DFT results

| compound | functional | Debye temperature [K] | lab value |
|---|---|---|---|
| haydeeite (Cl2Cu3H6MgO6) | B3LYP | 410 | - |
| zinc-blende AsGa | PBE0 | 352 | Debye temperature = 360 K (zinc blende, calorimetric) |